Simulation summary

| crystal | space group | system | theory | remark | result |
|---|---|---|---|---|---|
| HfScN2 | P4/mmm | 1/1 superlattice | GGA-PBEsol | - | 300 K lattice-scattering resistivity in the basal plane 9.324 μΩ·cm; phonon-limited resistivity along the c axis at 300 K 9.139 μΩ·cm; λep 0.387; electronic mean free path at T = 300 K 11.71 nm |
| Nb3B3C (010) | Cmcm | - | r²SCAN | - | surface energy γ 2.32 J/m² |
| Ta2NiC2 | I4/mmm | - | r²SCAN | - | modulus of rigidity 172.4 GPa; modulus of elasticity 429 GPa |
| 2H-AgAlO2 | - | - | GGA-PBEsol | - | calculated Eg (direct) 2.637 eV |
| NaNbN2 | R-3m | - | HSE | - | calculated bandgap energy 1.97 eV |
| ordered ZrTe0.75S0.25 | P-6m2 | - | r²SCAN | - | crystallographic density Dx 7.18 g cm⁻³; decomposition energy (negative if stable) 50 meV per atom; cohesive energy per atom 5.26 eV atom⁻¹; N(EF) 0.14 per eV per atom |
| Cs2SrCl4 | I4/mmm | - | r2SCAN+rVV10 | - | crystallographic density Dx 3.74 g cm⁻³; decomposition energy (negative if stable) 134 meV per atom; cohesive energy per atom 3.72 eV atom⁻¹ |
| Lu3Ni2TaO9 | Pna2_1 | - | r2SCAN+U | - | volume per atom 11.2 Å³ per atom |
| Fe3GeTe2 (0001) | P6_3/mmc | - | r2SCAN+rVV10 | - | work function 4.63 eV |
| Sr(N3)Cl | P2_1/m | gap: HSE06, wavelength: 589, thickness: 500 | r2SCAN+rVV10 with independent particles and HSE06's gap, at long wavelengths | - | zero-frequency IPA refractive index n(0) 1.87; independent-particle birefringence Δn in the long-wavelength limit 0.583 |
| CuAl2AsSe2 | I-4m2 | - | r²SCAN | - | heat of formation -0.70 eV atom⁻¹ |
| ScTi8Cl18 | P2/m | - | r2SCAN+U+rVV10 | - | volume per atom 22.9 Å³ per atom |
| Rb3As | P63/mmc | - | PET-OMAD-S (machine-learned potential) | - | B0 11 GPa |
| rock-salt SnTe | Fm-3m | at 6 GPa | GGA-PBE | doubtful | average Grüneisen parameter at 300 K 1.570 |
| Hf2ZrC3 | I4/mmm | - | GGA-PBEsol | - | calculated bandgap energy 0.00 eV |
| ordered Sc0.5Ga0.5N | R-3m | 16 GPa | TASK | - | me* 0.48 m0 |
| Ni5P | P4/mcc | - | GGA-PBE | - | heat of formation -0.06 eV atom⁻¹ |
| Mo2CSi | P-6m2 | - | PET-OMAD-S (machine-learned potential) | - | volume per atom 12.2 Å³ per atom |
| TiNiSi | F-43m | +2.4% axial strain along [001] at fixed cross-section | GGA-PBEsol | doubtful | me* 0.90 m0 |
| BaZn2F6 | P63/mcm | - | HSE | - | calculated smallest direct gap 7.24 eV |
| CaMn4Zn4Ge4 | Imm2 | - | r²SCAN | - | crystallographic density Dx 6.45 g cm⁻³; decomposition energy (negative if stable) 128 meV per atom; cohesive energy per atom 2.93 eV atom⁻¹; N(EF) 0.44 per eV per atom |
| SiNF | Pca21 | - | optB86b-vdW | - | calculated bandgap energy 5.45 eV |
| double perovskite Ba2CaTeO6 | - | start: r²SCAN | GW (G0W0 from r2SCAN) | - | calculated bandgap energy 5.96 eV |
| LuCuGa3 | I4mm | - | r²SCAN | - | crystallographic density Dx 8.71 g cm⁻³; decomposition energy (negative if stable) -8 meV per atom; cohesive energy per atom 3.80 eV atom⁻¹; N(EF) 0.16 per eV per atom |